First-principles data

formula & symmetry & case & functional & remark & result \\
\hline
Cr$_{2}$O$_{8}$SrTl$_{2}$ & R$\bar{3}$m, #166 & - & r2SCAN shifted to the HSE06 gap & - & direct absorption onset at α = 1 μm⁻¹ 3.59 eV; calculated offset of the absorption onset above the band gap 0.07 eV; direct absorption onset at α = 10 μm⁻¹ 3.67 eV; direct absorption coefficient at 589 nm 0.00 per μm; ideal PCE at 0.5 μm absorber thickness (direct transitions only) 0.9 % \\
CrS$_{6}$Ti$_{3}$ & R$\bar{3}$, #148 & (10$\bar{1}$0) slab, top layer CrS6Ti3, then CrS6Ti3 & DFT (r2SCAN) & - & work function Φ 4.97 eV \\
Au$_{2}$La$_{3}$Pd$_{3}$ & P$\bar{6}$2m, #189 & - & DFT (r2SCAN) & - & reflectance dip wavelength 560 nm; reflectance R(λ$_{dip}$) 38 % \\
Pt$_{2}$Sc$_{3}$Zn & P$\bar{3}$m1, #164 & - & DFT (r2SCAN) & - & Sc 3d partial density of states at the Fermi level per eV per Sc atom 0.64; Pt 5d partial density of states at the Fermi level per eV per Pt atom 0.22; Zn 3d partial density of states at the Fermi level per eV per Zn atom 0.009 \\
PuS$_{3}$Tl$_{3}$ & P2$_{1}$/m, #11 & - & r2SCAN+rVV10 & - & energy above the convex hull 0.0 meV per atom; cohesive energy 3.91 eV/atom; density ρ 7.73 g/cm^3; ΔE$_{f}$ with SOC -0.986 eV/atom \\
Ba2TmCu3O7 & Pmmm & - & DFT (r2SCAN) & 4f moments left out & normalized volume derivative of the magnetic moment, (V/M)(dM/dV) 0.06; bulk modulus under hydrostatic loading 120 GPa \\
Ni$_{4}$Zr$_{3}$ & I4/mmm, #139 & - & MACE-MPA-0 (machine-learned potential) & - & lowest zone-centre optic mode frequency (negative when imaginary) 60.13 cm⁻¹ \\
Fe$_{6}$GaGe & P$\bar{6}$m2, #187 & - & DFT (r2SCAN) & - & g(E$_{F}$) 0.50 per eV per atom \\
Hf$_{4}$Mn$_{3}$Rh & P2/m, #10 & - & DFT (r2SCAN) & - & elastic tensor component C$_{11}$ 164 GPa; elastic tensor component C$_{12}$ 89.0 GPa; elastic tensor component C$_{13}$ 55.8 GPa; elastic tensor component C$_{22}$ 181 GPa; elastic tensor component C$_{23}$ 91.0 GPa; elastic tensor component C$_{33}$ 186 GPa \\
CuPd$_{2}$Zn & C2/m, #12 & - & DFT (PBEsol) & - & lowest zone-centre optic mode frequency (negative when imaginary) 120.5 cm⁻¹ \\
GeO$_{4}$Pd & C2/m, #12 & - & r2SCAN+SOC & - & intrinsic Seebeck coefficient along the direction of highest electrical conductivity at 900 K -510 uV/K; Seebeck coeff. (intrinsic, 2nd most conductive direction, 900 K) -730 uV/K; intrinsic Seebeck coefficient along the least conductive principal axis at 900 K 1012 uV/K \\
Mn5Nb(PO4)6 & P1 & - & r2SCAN+U & - & 300 K effective density of valence-band states N$_{V}$ 8.1e+19 cm⁻³; splitting between the top valence band and the next same-spin band 0.33 eV; ΔE to VB top of opposite spin 0.12 eV \\
zinc blende Ge$_{0.5}$Si$_{0.5}$ & - & (111) slab, top layer Si, then Ge and, on the other side, top layer Ge, then Si & DFT (r2SCAN) & - & mean E$_{surf}$ 1.59 J m-2; mean surface stress (f$_{xx}$ + f$_{yy}$)/2 (tension positive) -0.6 N/m \\
BeTe$_{2}$Zn & Pmc2$_{1}$, #26 & at T = 600 K & r2SCAN+rVV10 & - & intragranular κ$_{lat}$ along the a axis (grain size 100 nm) 5.0 W/(m·K); lattice thermal conductivity along the b axis within a single 100 nm grain 3.7 W/(m·K); κ$_{L}$ ∥ c (within one 100 nm grain) 3.6 W/(m·K) \\
Ag$_{2}$Ca$_{5}$Ge & I4/mcm, #140 & - & DFT (r2SCAN) & - & real permittivity ε′ at 633 nm -6.7; ε$_{2}$ at 633 nm 14 \\
a-SiO$_{2}$-CaO (molar ratio 56:44) & - & - & DFT (r2SCAN) & a learned potential made the glass & DC dielectric constant 7.508 \\